With DFT (r2SCAN), we obtain for Pd4MgLa2P3 (P-4m2) an electrons per atom (filled shells, La 5d) of 2.2, a band centre from the Fermi level (filled shells, La 5d) of -2.75 eV, an electrons per atom (filled shells, La 4f) of 0.2, a band centre from the Fermi level (filled shells, La 4f) of -2.18 eV, an electrons per atom (filled shells, Pd 4d) of 9.3 and a band centre from the Fermi level (filled shells, Pd 4d) of -3.57 eV.
Calculations on a substitutional As impurity at the Te site paired with a substitutional Cl impurity at the Te site in zincblende CdTe with hybrid DFT (HSE06) yield a binding energy (positive if they attract) (As_Te(-1) + Cl_Te(+1) → As_Te–Cl_Te(0)) of 0.38 eV.
Calculations on the (111) facet of Cu3Ba2LiO6 (Fmmm) (terminated by a half layer of Cu over O) with DFT (r2SCAN) yield an outer atoms move out from slab middle (Cu) of -0.99 Å.
With PET-OMAD-S (machine-learned potential), we obtain for AlGaS3 (R3c) a shear modulus (Hill average) of 41.48 GPa, a Young's modulus (Hill average) of 108.8 GPa, an elastic constant C11 of 164.5 GPa, an elastic constant C12 of 72.77 GPa, an elastic constant C13 of 57.11 GPa and an elastic constant C33 of 160.4 GPa.
With r2SCAN+rVV10, we obtain for a substitutional Pb impurity at the Sn site in BiSnRb (P6_3mc) (1 in every 8 substituted) a theoretical gap between filled and empty levels of 0.184 eV.
Calculations on BaSrPd2As4 (Amm2) with DFT (r2SCAN) yield an interband ε2 (3 eV) of 7.6 and an interband ε2 (5 eV) of 7.5.
Calculations on Ru2Ag (P6_3/mmc) with hybrid DFT (HSE06) yield a theoretical band gap of 0.00 eV.
With DFT (r2SCAN), we obtain for HMnOBr (Pmc2_1) (lattice parameters set to HMnOCl values) a mean distance to the nearest neighbour of 1.662 Å and a mean distance from the Br site to its 6 nearest neighbours of 2.649 Å.